Crystal	Space group	Functional	Spin-spiral energy gain over the lowest collinear state [meV per magnetic atom]	Relative reduction in the energy cost of a spin twist due to competing magnetic couplings [%]	Spin-spiral turn angle between the closest neighbors that turn, measured from collinear alignment [°]	Twist rate of the spin spiral [° per nm]
Fe1 Mg14 O16 Zn1	Pmmm	r2SCAN+U	0.0	0.00	0.00	0